First-principles data

Compound	Symmetry	Functional	Result
orthorhombic AmV2O5 (americium vanadium oxide)	Pmmn	r²SCAN+U	site-projected magnetic moment of Am 5.78 μ_B; site-projected magnetic moment of V 0.96 μ_B
tetragonal intermetallic CrMnPd14	P4/mmm	r²SCAN	site-projected magnetic moment of Cr -3.30 μ_B; site-projected magnetic moment of Mn 4.16 μ_B
hexagonal La6CuSb2 (lanthanum copper antimonide)	P-62m	r²SCAN+rVV10	site-projected magnetic moment of Cu -0.03 μ_B
rhombohedral Ba3SrIrO6 (barium strontium iridium oxide)	R-3c	r²SCAN	site-projected magnetic moment of Ir 0.47 μ_B
cubic intermetallic Nb6InSn	Pm-3	r²SCAN	site-projected magnetic moment of Nb 0.10 μ_B
rhombohedral BiMoF6 (bismuth molybdenum fluoride)	R-3	r²SCAN+U	site-projected magnetic moment of Mo 1.77 μ_B
rhombohedral NiPtF2 (nickel platinum fluoride)	R-3m	r²SCAN+U+rVV10	site-projected magnetic moment of Ni 1.71 μ_B; site-projected magnetic moment of Pt 0.50 μ_B; site-projected magnetic moment of F 0.12 μ_B
ZrV2Fe9	R-3m	r²SCAN	site-projected magnetic moment of Zr -0.48 μ_B; site-projected magnetic moment of V -2.31 μ_B
tetragonal intermetallic TiNi9Al2	P4/mmm	r²SCAN	site-projected magnetic moment of Ti -0.11 μ_B
cubic AcPu2N4 (actinium plutonium nitride)	Fd-3m	r²SCAN	site-projected magnetic moment of Pu 3.42 μ_B; site-projected magnetic moment of N -0.18 μ_B
cubic Cs2AgCeCl6 (cesium silver cerium chloride)	Fm-3m	r²SCAN+U	site-projected magnetic moment of Ce 0.99 μ_B
orthorhombic intermetallic YFe6Co6	Immm	r²SCAN	site-projected magnetic moment of Y -0.29 μ_B